According to r2SCAN, YFeScCrN4 [Cmc2_1, No. 36] has a unit cell volume of 358.7 Å³ and a number of atoms in the cell of 32.
According to r2SCAN, CaAgGa6 [P4/mmm, No. 123] has a unit cell volume of 157.4 Å³ and a number of formula units Z of 1.
According to PBEsol, BaPbUCoO6 [I-4m2, No. 119] has a unit cell volume (Z = 2) of 262.4 Å³ and a volume per atom of 13.12 Å³.
At the r2SCAN level, La3MnInS7 [P63] (remark: not the ground state) shows a cell volume (24 atoms) of 576.6 Å³ and a volume per atom of 24.03 Å³.
According to r2SCAN+U, Ba2SrY2Cu2PtO10 [C2/m, No. 12] has a cell volume V (Z = 2) of 504.7 Å³.
At the r2SCAN+rVV10 level, Ba2InAsS5 [Cmc2_1, No. 36] shows a volume of the unit cell of 926.3 Å³ and a number of formula units Z of 4.
According to r2SCAN, TaO(PO4) [Ama2, No. 40] has a cell volume (28 atoms) of 329.6 Å³ and a volume per atom of 11.77 Å³.
At the r2SCAN+rVV10 level, L12 CrPd3 [Pm-3m, No. 221] shows a cell volume V (4 atoms) of 58.24 Å³.
At the PBEsol level, Mg2ZnSe2S [Cmc21] shows a unit cell volume of 566.8 Å³ and a number of atoms in the cell of 24.
According to SevenNet-l3i5 (machine-learned potential), orthorhombic-I ZrO2 has a cell volume of 293.9 Å³, a number of atoms in the cell of 24 and a volume per atom of 12.24 Å³.
At the HSE06 level, HfNb2 [Cmcm, No. 63] shows a volume of the unit cell (Z = 4) of 232.8 Å³ and a volume per atom of 19.40 Å³.
At the HSEsol level, Pd4AuSn [C2/m] shows a cell volume (Z = 2) of 186.7 Å³ and a volume per atom of 15.56 Å³.